PBEsol gives CaLaAuGa (space group #216) a unit-cell volume of 393.3 Å³, a number of formula units Z of 4 and a volume per atom of 24.58 Å³.
PET-OMAD-S (machine-learned potential) predicts that norsethite BaMgC$_{2}$O$_{6}$ (space group #166) has a unit-cell volume (hexagonal axes, 30 atoms) of 362.3 Å³ and a volume per atom of 12.08 Å³.
optB88-vdW predicts that zircon-type scandium vanadate has a cell volume V of 286.5 Å³, a number of formula units Z of 4 and a volume per atom of 11.94 Å³.
PBEsol predicts that BaMgCoGa2 (space group P4/mmm) has a unit cell volume of 105.3 Å³ and a number of atoms in the cell of 5.
Stillinger-Weber (force field) predicts that Cd2Hg2S2TeSe (space group Pm) has a volume of the unit cell of 221.7 Å³, a number of formula units Z of 1 and a volume per atom of 27.71 Å³.
r²SCAN+D4 gives USb$_{2}$O$_{6}$ (space group #12) a unit-cell volume (Z = 2) of 267.7 Å³.
PBE gives La$_{2}$AgZnSb$_{4}$ (space group #115) a volume of the conventional unit cell of 213.4 Å³ and a number of formula units Z of 1.
PET-OMAD-S (machine-learned potential) predicts that Ti$_{2}$CuAl (space group #123) has a volume of the unit cell of 118.0 Å³ and a number of atoms in the cell of 8.
r²SCAN+rVV10 gives Na$_{3}$VSe$_{4}$ (space group #161) a unit cell volume (hexagonal axes, 48 atoms) of 1162 Å³ and a volume per atom of 24.20 Å³.
CHGNet 0.3.0 (machine-learned potential) gives CoZn (space group #187) a volume of the unit cell (2 atoms) of 24.74 Å³.
PBEsol gives Ti$_{2}$Pd$_{2}$GeSi (space group #160) a cell volume (hexagonal axes, 36 atoms) of 599.8 Å³ and a volume per atom of 16.66 Å³.
GAM gives MgPdCuSi (space group #216) a volume of the conventional unit cell of 218.3 Å³ and a number of atoms in the cell of 16.
r²SCAN gives Cr$_{4}$InGeC$_{2}$ (space group #194) a unit cell volume (Z = 2) of 205.1 Å³ and a volume per atom of 12.82 Å³.
PBEsol+D3(BJ) gives In$_{2}$PSb (space group #115) a volume of the conventional unit cell of 114.8 Å³, a number of formula units Z of 1 and a volume per atom of 28.70 Å³.
r²SCAN predicts that vacancy-ordered double perovskite rubidium hexachlorotitanate (space group #225) has a cell volume V (36 atoms) of 1002 Å³.
HSEsol gives B1 calcium polonide a volume of the conventional unit cell of 271.8 Å³ and a number of formula units Z of 4.